Simulation summary

Crystal, Space group, Functional, Result
Hf5SiN8, F-43m, PET-OMat-S (machine-learned potential), volume of the conventional unit cell (56 atoms) 700.3 Å³
TiHfPb2O6, I4/mmm, PET-MAD-S 1.6 (machine-learned potential), volume of the unit cell 261.7 Å³; number of formula units Z 2
Al5MoNbTi, P4/mmm, HSEsol, unit cell volume (8 atoms) 123.4 Å³; volume per atom 15.43 Å³
MnKCl3, Pnma, r2SCAN+U, volume of the conventional unit cell 493.2 Å³; number of formula units Z 4
Ni3Mg3P4, P-43m, DFT-PBEsol, cell volume V (10 atoms) 158.9 Å³; volume per atom 15.89 Å³
Mo6Ge2P, P-62m, DFT-PBEsol, volume of the conventional unit cell (Z = 1) 131.1 Å³
HgCs4P2, R-3m, r2SCAN+rVV10, volume of the conventional unit cell (hexagonal axes) 917.9 Å³; number of formula units Z 3; volume per atom 43.71 Å³
Na2Ti3Cl8, R-3m, DFT-PBE, "unit cell volume (hexagonal axes, Z = 3) 929.2 Å³"
NiCoMo2Si2, R3m, PET-OMat-S (machine-learned potential), cell volume V (hexagonal axes) 258.5 Å³; number of atoms in the cell 18; volume per atom 14.36 Å³
NbCrCSi, R3m, DFT-PBEsol, "unit cell volume (hexagonal axes, 12 atoms) 146.3 Å³"
HgCuAgGeS4, I-4, DFT-PBEsol, cell volume V (16 atoms) 334.4 Å³
Ga2B3As3Sb2, Imm2, DFT-r2SCAN, unit cell volume 380.3 Å³; number of atoms in the cell 20